Computed values

We ran MACE-MPA-0 (machine-learned potential) on Sr3Ta2ZrO9 [P-3m1, no. 164] and found that its cell volume V (15 atoms) is 206.9 Å³ and its volume per atom is 13.79 Å³.
When Mg2CdS3 [Cmc21, no. 36] is calculated with HSE06, the cell volume (Z = 4) is 565.2 Å³.
When GaAlAs2 [C222] is calculated with GFN1-xTB (tight binding), the unit cell volume is 547.5 Å³ and the number of formula units Z is 6.
We ran r2SCAN+D3(BJ) on InSnS [R-3m, no. 166] and found that its volume of the conventional unit cell (hexagonal axes) is 525.3 Å³, its number of formula units Z is 6 and its volume per atom is 29.18 Å³.
When MnAl [P4/mmm, no. 123] is calculated with MACE-MPA-0 (machine-learned potential), the unit cell volume (2 atoms) is 26.26 Å³.
We ran HSE06 on ZnB2O4 [R-3, no. 148] and found that its cell volume V (hexagonal axes) is 1060 Å³ and its number of atoms in the cell is 126.
When Sb4Se3 [Pnma, no. 62] is calculated with r2SCAN+D3(BJ), the cell volume is 920.7 Å³, the number of atoms in the cell is 28 and the volume per atom is 32.88 Å³.
When Li3Pd2 [R-3m, no. 166] is calculated with r2SCAN, the unit cell volume (hexagonal axes) is 221.1 Å³ and the number of atoms in the cell is 15.
When pyrochlore Y2V2O7 is calculated with r2SCAN, the cell volume (Z = 8) is 998.8 Å³.
We ran HSE06 on ZrGaTl2 [I4/mmm] and found that its volume of the unit cell (Z = 2) is 173.9 Å³.
When Mg4CdHgTe6 [P1] is calculated with B3LYP, the unit-cell volume is 427.4 Å³ and the number of atoms in the cell is 12.
We ran r2SCAN on Cd3IrO6 [Ia-3, no. 206] and found that its unit-cell volume is 1058 Å³, its number of atoms in the cell is 80 and its volume per atom is 13.22 Å³.
We ran r2SCAN+rVV10 on Nd3TiAs5 [P63/mcm, no. 193] and found that its cell volume is 397.1 Å³ and its number of formula units Z is 2.
When α-NaAlO2 [R-3m] is calculated with r2SCAN+rVV10, the unit cell volume (hexagonal axes, 12 atoms) is 111.7 Å³.
When LaYIn2O6 [Pmn21] is calculated with PBEsol, the unit cell volume is 267.6 Å³, the number of formula units Z is 2 and the volume per atom is 13.38 Å³.
When NaMgAuF6 [P312] is calculated with HSE06, the cell volume V is 124.6 Å³ and the number of formula units Z is 1.